Simulation summary

Q: What does r2SCAN give for Al3Pd2RhZr3 (space group P-62m, #189)?
A: The resistivity times mean free path along worst axis is 45.7 ×10⁻¹⁶ Ω m².

Q: What does r2SCAN give for Pd12TiSb3 (space group P4/mmm, #123)?
A: The resistivity times mean free path along worst axis is 25.3 ×10⁻¹⁶ Ω m².

Task: estimate the r2SCAN result for InZn3Pt4Ca2 (space group P-4m2, #115).
Answer: resistivity times mean free path along worst axis 19.8 ×10⁻¹⁶ Ω m²

Q: What does r²SCAN+rVV10 give for Ge4P3 (space group R-3m, #166)?
A: The resistivity times mean free path along worst axis is 26.3 ×10⁻¹⁶ Ω m².

Task: estimate the r2SCAN result for Nb8C3N2 (space group C2/m, #12).
Answer: resistivity times mean free path along worst axis 21.5 ×10⁻¹⁶ Ω m²

Task: estimate the r2SCAN result for NbIr2Zn (space group I4/mmm).
Answer: resistivity times mean free path along worst axis 31.7 ×10⁻¹⁶ Ω m²

Task: estimate the r2SCAN result for Ga3ZnMn4 (space group Pmmm, #47).
Answer: resistivity times mean free path along worst axis 16.3 ×10⁻¹⁶ Ω m²

Q: What does r2SCAN give for CaPd6Bi6 (space group Immm)?
A: The resistivity times mean free path along worst axis is 18.3 ×10⁻¹⁶ Ω m².